At the r²SCAN+rVV10 level, CaLa₂ScBi₄ (P2/m) shows a density of electronic states at ε_F of 0.46 per eV per atom. At the r²SCAN+rVV10 level, Sb₂Se (P3̄m1) shows a density of electronic states at ε_F of 0.044 per eV per atom. According to DFT (r2SCAN), Ti₃N₂ (P3̄m1) has a density of electronic states at ε_F of 0.67 per eV per atom. According to DFT (r2SCAN), Co₂RuGa₃ (P4/mmm) has a density of electronic states at ε_F of 0.30 per eV per atom.